N on O's site in CaZnO2 (space group Pna21) (site 4a at 0.1 0.14 0.45) was studied in r2SCAN with HSE06 band edges, where its zero phonon line (hole capture at charge -1) equals 2.20 eV, its relaxation energy (hole capture at charge -1) equals 0.80 eV, its mean phonon energy (hole capture at charge -1) equals 47 meV, its lower bound on the Huang Rhys factor (hole capture at charge -1) equals 16.9, its classical barrier to nonradiative capture (hole capture at charge -1) equals 0.62 eV and its emission peak if radiative (hole capture at charge -1) equals 1.40 eV.
Within r2SCAN with HSE06 band edges, the K vacancy in rhombohedral KErO2 (space group R-3m) (remark: further charges may be stable) is found to have a zero phonon line (electron capture at charge 0) of 4.69 eV, a relaxation energy (electron capture at charge 0) of 0.99 eV, a mean phonon energy (electron capture at charge 0) of 43 meV, a lower bound on the Huang Rhys factor (electron capture at charge 0) of 22.8, a classical barrier to nonradiative capture (electron capture at charge 0) of 3.48 eV and an emission peak if radiative (electron capture at charge 0) of 3.71 eV.
Within r2SCAN+rVV10 with HSE06 band edges, Cl on Se's site in Ga7Se10 (space group R32) (site 9d at 0.59 0 0) (remark: further charges may be stable) is found to have a zero phonon line (hole capture at charge -1) of 1.71 eV, a relaxation energy (hole capture at charge -1) of 0.68 eV, a mean phonon energy (hole capture at charge -1) of 17 meV, a lower bound on the Huang Rhys factor (hole capture at charge -1) of 39.6, a classical barrier to nonradiative capture (hole capture at charge -1) of 0.39 eV and an emission peak if radiative (hole capture at charge -1) of 1.03 eV.
Within r2SCAN+rVV10 with HSE06 band edges, a Li-for-Mg substitution in tetragonal ordered KMgAs0.5P0.5 (space group P4mm) (remark: further charges may be stable) is found to have a zero phonon line (electron capture at charge 0) of 2.02 eV.
Within r2SCAN+rVV10 with HSE06 band edges, a P-for-Si substitution in orthorhombic CsSmSiS4 (space group P2_12_12_1) is found to have a zero phonon line (hole capture at charge -1) of 2.53 eV, a relaxation energy (hole capture at charge -1) of 0.96 eV, a mean phonon energy (hole capture at charge -1) of 26 meV, a lower bound on the Huang Rhys factor (hole capture at charge -1) of 36.9, a classical barrier to nonradiative capture (hole capture at charge -1) of 0.64 eV and an emission peak if radiative (hole capture at charge -1) of 1.57 eV.
The O vacancy in monoclinic TiSi2O6 (space group C2/c) (Wyckoff position 8f (0.14, 0.49, 0.96)) was studied in r2SCAN with HSE06 band edges, where its zero phonon line (hole capture at charge +1) equals 3.12 eV, its relaxation energy (hole capture at charge +1) equals 0.99 eV, its mean phonon energy (hole capture at charge +1) equals 91 meV, its lower bound on the Huang Rhys factor (hole capture at charge +1) equals 10.9, its classical barrier to nonradiative capture (hole capture at charge +1) equals 1.14 eV and its emission peak if radiative (hole capture at charge +1) equals 2.13 eV.
The S vacancy in orthorhombic Ag3NbSe2S2 (space group Cmm2) was studied in r2SCAN+rVV10 with HSE06 band edges, where its zero phonon line (hole capture at charge -1) equals 2.04 eV, its relaxation energy (hole capture at charge -1) equals 0.14 eV, its mean phonon energy (hole capture at charge -1) equals 25 meV, its classical barrier to nonradiative capture (hole capture at charge -1) equals 6.57 eV, its emission peak if radiative (hole capture at charge -1) equals 1.90 eV and its emission width at 300 K (hole capture at charge -1) equals 0.21 eV.
A B-for-Si substitution in anorthite (CaAl2Si2O8) (space group P-1) (Wyck. 2i, x/a = 0.4, y/b = 0.76, z/c = 0.45) was studied in r2SCAN with HSE06 band edges (remark: further charges may be stable), where its zero phonon line (electron capture at charge 0) equals 4.61 eV, its relaxation energy (electron capture at charge 0) equals 1.64 eV, its mean phonon energy (electron capture at charge 0) equals 91 meV, its lower bound on the Huang Rhys factor (electron capture at charge 0) equals 18.1, its classical barrier to nonradiative capture (electron capture at charge 0) equals 1.34 eV and its emission peak if radiative (electron capture at charge 0) equals 2.97 eV.